Computed values

Compound & Case & Method & Remark & Result \\
\hline
non-crystalline Zn$_{0.2}$Sn$_{0.2}$O$_{0.6}$ & Na at an interstitial site (Na$_{i}$), averaged over sites, E$_F$ = E$_{VBM}$, μ_Na from bcc Na & DFT (r2SCAN) & the same calculation in HSE06 failed its lab check; a learned potential made the glass & ΔH$_f$ of the defect, charge state +1 -2.89 eV \\
non-crystalline Al$_{0.4286}$N$_{0.1429}$O$_{0.4286}$ & F substitutional on O (FO), site-averaged, E$_F$ at the VBM, chemical potentials referenced to molecular F$_2$ and O$_2$ & DFT (r2SCAN) & the same calculation in HSE06 failed its lab check in oxides; a learned potential made the glass & ΔH$_f$ of the defect, charge state +1 -1.45 eV; ΔH$_f$ of the defect, charge state 0 2.14 eV; ΔH$_f$ of the defect, charge state -1 4.96 eV \\
non-crystalline Si$_{0.3333}$O$_{0.6667}$ & Li at an interstitial site (Li$_{i}$), averaged over sites, E$_F$ = E$_{VBM}$, μ_Li from bcc Li & DFT (r2SCAN) & the same calculation in HSE06 failed its lab check; a learned potential made the glass & ΔH$_f$ of the defect, charge state +1 -4.77 eV; ΔH$_f$ of the defect, charge state 0 0.92 eV \\
non-crystalline Ga$_{0.4}$O$_{0.6}$ & F substitutional on O (FO), site-averaged, E$_F$ at the VBM, chemical potentials referenced to molecular F$_2$ and O$_2$ & hybrid DFT (HSE06) & this method failed its lab check; a learned potential made the glass; only 2 of 6 sites gave a value; the carrier often lies away from the defect & ΔH$_f$ of the defect, charge state 0 1.34 eV \\
non-crystalline Te$_{0.3333}$O$_{0.6667}$ & vanadium substitutional on Te, mean over sites, Fermi level at the valence band's top, against bcc V and trigonal Te & DFT (r2SCAN) & the same calculation in HSE06 failed its lab check; a learned potential made the glass & ΔH$_f$ of the defect, charge state +1 -6.03 eV; ΔH$_f$ of the defect, charge state 0 -4.33 eV; ΔH$_f$ of the defect, charge state -1 -2.33 eV; ΔH$_f$ of the defect, charge state -2 0.07 eV \\
amorphous La2O3 & O vacancy, mean over sites, Fermi level at the valence band's top, against O2 molecules & hybrid DFT (HSE06) & this method failed its lab check; a learned potential made the glass & ΔH$_f$ of the defect, charge state +2 -1.82 eV; ΔH$_f$ of the defect, charge state +1 1.77 eV; ΔH$_f$ of the defect, charge state 0 5.84 eV; ΔH$_f$ of the defect, charge state -1 9.99 eV; ΔH$_f$ of the defect, charge state -2 14.50 eV \\